First-principles data

Compound	Space group	Functional	Result
Cr3O8	No. 2	r2SCAN+U+rVV10	exfoliation energy 22.7 meV/Å²; exfoliation energy 55 meV/atom; layer ionisation energy 8.28 eV; layer electron affinity 7.50 eV
CrS2	No. 194	r2SCAN+rVV10	exfoliation energy 21.1 meV/Å²; exfoliation energy 59 meV/atom; exfoliation energy from a better stacking 22.0 meV/Å²; layer ionisation energy 6.35 eV
Ge2SeS3	No. 137	r2SCAN+rVV10	exfoliation energy 15.2 meV/Å²
TiS2	No. 166	r2SCAN+rVV10	exfoliation energy 19.8 meV/Å²; exfoliation energy 66 meV/atom; exfoliation energy from a better stacking 21.3 meV/Å²; layer ionisation energy 6.08 eV
NpHBr5	No. 15	r2SCAN+rVV10	exfoliation energy 11.1 meV/Å²; exfoliation energy 52 meV/atom; layer ionisation energy 6.94 eV; layer electron affinity 5.65 eV